DFT results

According to G0W0 with spin-orbit coupling, Cs2HfO3 (Cmcm) has a theoretical electronic band gap of 6.2 eV.

According to HSE06, Pd3Cu2AuIn6 (R-3) has a theoretical electronic band gap of 0.0 eV.

According to HSE06, InTeI (Pmn21) has a theoretical electronic band gap of 2.3 eV.

At the r²SCAN level, Ti3PdC (Cmcm) shows a theoretical electronic band gap of 0.0 eV.

According to r²SCAN, ZrNiPt2 (P4/mmm) has a theoretical electronic band gap of 0.0 eV.

At the r²SCAN level, Ca8Ag2In (Cm) shows a theoretical electronic band gap of 0.0 eV.

At the HSE06 level, Ca3ThZr2N6 (C2/m) shows a theoretical electronic band gap of 1.8 eV.

At the GW (G0W0 from r²SCAN) level, MgHfN2 (R-3m) (start: r²SCAN) shows a theoretical electronic band gap of 2.3 eV.